Calculations on Co4Cu3 in I4/mmm with MEAM (force field) yield a unit-cell volume (Z = 2) of 160.7 Å³.
With DFT (r2SCAN), we obtain for HfZrAl6 in I4/mmm a cell volume of 547.8 Å³, a number of formula units Z of 4 and a volume per atom of 17.12 Å³.
With DFT-PBE, we obtain for Cr2RhPt5 in I4/mmm a unit cell volume of 236.0 Å³ and a number of atoms in the cell of 16.
With DFT-PBEsol, we obtain for LiBSnO4 in I-4 a volume of the unit cell (14 atoms) of 155.6 Å³.
With DFT (LDA), we obtain for V2Te in P4/nmm a volume of the unit cell of 102.6 Å³, a number of atoms in the cell of 6 and a volume per atom of 17.10 Å³.
With DFT (LDA), we obtain for HfMoC2 in R-3m a cell volume (hexagonal axes, 12 atoms) of 130.6 Å³.
With MACE-MPA-0+D3(BJ) (machine-learned potential), we obtain for In2TeSe in R3m a volume of the unit cell (hexagonal axes) of 388.2 Å³, a number of atoms in the cell of 12 and a volume per atom of 32.35 Å³.
Calculations on K2ZnO2 in I4/mmm with hybrid DFT (HSE06) yield a cell volume (Z = 2) of 206.6 Å³.
With DFT (r2SCAN), we obtain for SrMgAu2Zn2 in P-3m1 a unit cell volume of 126.4 Å³, a number of atoms in the cell of 6 and a volume per atom of 21.07 Å³.
Calculations on Ge2S3Se in P3m1 with rev-vdW-DF2 yield a unit cell volume of 123.7 Å³ and a number of formula units Z of 1.
Calculations on Bi2Ge3O9 in P63/m with revTPSS yield a cell volume V of 425.6 Å³ and a number of formula units Z of 2.
Calculations on CdHgSSe in Pmm2 with Stillinger-Weber (force field) yield a conventional cell volume of 105.6 Å³ and a number of formula units Z of 1.
With PET-MAD-S 1.6 (machine-learned potential), we obtain for vacancy-ordered double perovskite Cs2SnCl6 a cell volume V (Z = 4) of 1148 Å³.
With DFT (r2SCAN), we obtain for Pb2MgSSe2 in Imm2 a cell volume V of 306.6 Å³ and a number of formula units Z of 2.
With MACE-MPA-0 (machine-learned potential), we obtain for B2 PdCu a volume of the unit cell of 27.62 Å³ and a number of formula units Z of 1.
Calculations on Sn5C4Ge in I-4 with hybrid DFT (HSE06) yield a unit-cell volume (20 atoms) of 358.5 Å³ and a volume per atom of 17.93 Å³.
With vdW-DF2, we obtain for In3Ga3P2As4 in P3m1 a unit cell volume (12 atoms) of 335.2 Å³.
With DFT-PBEsol, we obtain for Ag8SbAsP in C2 a unit cell volume of 405.2 Å³ and a number of atoms in the cell of 22.
Calculations on GaScN2 in P3m1 with PET-OMat-S+D3(BJ) (machine-learned potential) yield a unit cell volume (4 atoms) of 51.70 Å³ and a volume per atom of 12.92 Å³.
Calculations on HfAgZn6 in P4/mmm with DFT (r2SCAN) yield a volume of the conventional unit cell of 122.9 Å³ and a number of formula units Z of 1.
Calculations on CaAg2As2 in P-3m1 with DFT-PBEsol yield a cell volume V (Z = 1) of 106.8 Å³.
Calculations on Fe3CoPtNi7 in Pmmm with DFT-PBEsol yield a conventional cell volume (12 atoms) of 132.8 Å³.
With DFT-PBEsol, we obtain for BaSrLa2Se6 in Cm a unit-cell volume (20 atoms) of 701.2 Å³ and a volume per atom of 35.06 Å³.
Calculations on CaGa2SiO6 in C2/c with DFT (r2SCAN) yield a volume of the unit cell (Z = 4) of 506.0 Å³.